DFT results

SnZn2CaSi (I-4m2, #119) was studied in PBEsol, where its softest optical mode frequency at q = 0 (negative if unstable) equals 21.27 1/cm. Within HSE06, AgCuBa2 (R3m, #160) is found to have a softest optical mode frequency at q = 0 (negative if unstable) of 46.96 1/cm. Within PBEsol, Zn2PtTi3 (P-3m1, #164) is found to have a softest optical mode frequency at q = 0 (negative if unstable) of 42.37 1/cm. InSrO6I (P312, #149) (same cell size and shape as RaInO6I) was studied in B3LYP, where its softest optical mode frequency at q = 0 (negative if unstable) equals 62.45 1/cm. Within HSE06, La2Zn (Cmcm, #63) is found to have a softest optical mode frequency at q = 0 (negative if unstable) of 32.54 1/cm. Ga5N2P2As (Imm2, #44) was studied in PBEsol, where its softest optical mode frequency at q = 0 (negative if unstable) equals 66.52 1/cm. Within r2SCAN+D3(BJ), Mo2SeTe3 (Pm, #6) is found to have a softest optical mode frequency at q = 0 (negative if unstable) of 99.82 1/cm. Within r²SCAN, Cd2Zn2S3Se (R3m) is found to have a softest optical mode frequency at q = 0 (negative if unstable) of 34.46 1/cm, a direction-averaged lattice contribution to the thermal conductivity at room temperature of 7.657 W/m·K, a κph(300 K) perpendicular to the c axis of 8.294 W/m·K and a directionally averaged lattice thermal conductivity at room temperature without isotope scattering of 7.954 W/m·K. Within PBEsol, In2NiIr2Zr3Mg (Amm2, #38) is found to have a softest optical mode frequency at q = 0 (negative if unstable) of 96.86 1/cm. NbSi2C3 (Imm2) was studied in HSE06, where its softest optical mode frequency at q = 0 (negative if unstable) equals 167.2 1/cm. Within PBEsol, ZnRhTi (P4mm, #99) is found to have a softest optical mode frequency at q = 0 (negative if unstable) of 96.67 1/cm, a phonon contribution to the basal-plane electrical resistivity at room temperature of 31.83 μΩ·cm, a phonon-limited electrical resistivity ρc at room temperature of 244.6 μΩ·cm, an electron-phonon interaction constant lambda of 0.335 and an electron mean free path (EMFP) at room temperature of 7.379 nm. Within HSE06, SnSrF6 (Fm-3m, #225) is found to have a softest optical mode frequency at q = 0 (negative if unstable) of 20.72 1/cm.